{"formula": "monoclinic LaGaSe2", "sg": "Pm, #6", "xc": "r²SCAN+rVV10 and r²SCAN", "remark": "signs depend on the cell's orientation", "piezoelectric coefficient e31 [C/m²]": -0.17, "piezoelectric coefficient e32 [C/m²]": -0.11, "piezoelectric coefficient e33 [C/m²]": 0.38, "piezoelectric coefficient e35 [C/m²]": -0.03}
{"formula": "GaSiAsSe", "sg": "P3m1", "xc": "r²SCAN+rVV10 and r²SCAN", "remark": "signs depend on the cell's orientation", "piezoelectric coefficient e15 [C/m²]": 0.04, "piezoelectric coefficient e22 [C/m²]": 0.02, "piezoelectric coefficient e31 [C/m²]": 0.07, "piezoelectric coefficient e33 [C/m²]": -0.01}
{"formula": "monoclinic CaAlSiN3", "sg": "P21, #4", "xc": "r2SCAN", "remark": "signs depend on the cell's orientation", "piezoelectric coefficient e14 [C/m²]": 0.12, "piezoelectric coefficient e16 [C/m²]": 0.19, "piezoelectric coefficient e21 [C/m²]": 0.28, "piezoelectric coefficient e22 [C/m²]": -0.38, "piezoelectric coefficient e23 [C/m²]": 0.46, "piezoelectric coefficient e25 [C/m²]": 0.01}